Computed values

According to optB88-vdW, SnAs (tin arsenide) [C2/m] has a formation energy from the elements of -0.06 eV per atom.
At the r²SCAN level, TiV4WSi2 [P-4m2] shows a formation energy from the elements of -0.43 eV per atom.
At the r²SCAN+SOC level, TaV3CN [Imm2] shows a formation energy from the elements of -0.70 eV per atom.
At the r²SCAN level, Mg3Ga2Al [Ibam] shows a formation energy from the elements of -0.11 eV per atom.
At the r²SCAN level, Y6Ir2O [P21/c] shows a formation energy from the elements of -1.22 eV per atom.
At the r²SCAN level, InMoSbO6 [P42nm] shows a formation energy from the elements of -1.79 eV per atom.
According to r²SCAN, AcTh3Ru4 [Pm] has a formation energy from the elements of -0.35 eV per atom.
At the r²SCAN level, Sc2RuIn2 [I4/mmm] shows a formation energy from the elements of -0.47 eV per atom.
According to r²SCAN+rVV10, InGa2PaBr8 [P2/m] has a formation energy from the elements of -1.04 eV per atom.
According to r²SCAN+U+rVV10, MgMn4Cr2O12 [C2] has a formation energy from the elements of -2.04 eV per atom.
At the r²SCAN level, Rb2Ag2SnSe4 [C222] shows a formation energy from the elements of -0.72 eV per atom.
According to r²SCAN+rVV10, Na3PmBi2Te6 [C2/m] has a formation energy from the elements of -0.95 eV per atom.